Computed values

According to r2SCAN meta-GGA, monoclinic Y2AgAl3 (Cm, monoclinic) has a volume of the conventional unit cell (Z = 2) of 256.2 Å³.
According to GFN1-xTB (tight binding), orthorhombic SiC (silicon carbide) (Cmmm, orthorhombic) has a volume of the conventional unit cell (Z = 4) of 122.6 Å³.